According to PBE, LuTa2B6 (P6/mmm) has a formation energy per atom of -0.76 eV/atom.
At the PET-OMat-S (machine-learned potential) level, tetragonal Al₅Mo₂Rh (P4/mmm) shows a frequency of the lowest Γ-point optical mode (negative values denote imaginary frequencies) of 86.98 cm^-1.
At the PBEsol level, rutile zinc(II) fluoride (P4₂/mnm) (at 16 GPa) shows a frequency of the lowest Γ-point optical mode (negative values denote imaginary frequencies) of -104.2 cm^-1.
According to vdW-DF-cx, orthorhombic HoIS (Pmmn) has a formation energy per atom of -1.84 eV/atom.